monoclinic HCFC-31 (P2$_{1}$) by r²SCAN+rVV10 -> distance to the next valence band 0.00 eV
orthorhombic LiGe$_{2}$N$_{3}$ (Cmc2$_{1}$), n-type conduction by HSE06 + SOC -> highest power factor over relaxation time (300 K) 2.3 ×10¹⁰ W/(m K² s), highest power factor over relaxation time (600 K) 6.4 ×10¹⁰ W/(m K² s), highest power factor over relaxation time (900 K) 11 ×10¹⁰ W/(m K² s)